Computed values

crystal, space group, theory, remark, result
BaCo2Cl6, P-31m, PBEsol, -, unit cell volume (9 atoms) 222.9 Å³
Ca4CCl4, I4/mmm, r2SCAN, -, unit cell volume (Z = 2) 393.7 Å³; volume per atom 21.87 Å³
BiAl3S3, R3m, r²SCAN+rVV10, -, "unit cell volume (hexagonal axes, 21 atoms) 496.0 Å³"
Ti4MoN4, I4/m, r2SCAN, -, unit cell volume (18 atoms) 187.0 Å³
Co2Pt2VGe, P-6m2, PBEsol, doubtful, unit cell volume 80.12 Å³; number of atoms in the cell 6
Cs3SbF6, R3, PBEsol+D3, -, unit cell volume (hexagonal axes) 678.0 Å³; number of atoms in the cell 30; volume per atom 22.60 Å³
CuV2Se4, C2/m, r2SCAN, -, unit cell volume (Z = 2) 251.6 Å³
LaCdO, P4/nmm, r2SCAN, -, unit cell volume 145.1 Å³; number of atoms in the cell 6